We ran PBE on Ge6SSe2Te3 [C2/m] and found that its unit cell volume is 585.2 Å³, its number of formula units Z is 2 and its volume per atom is 24.38 Å³.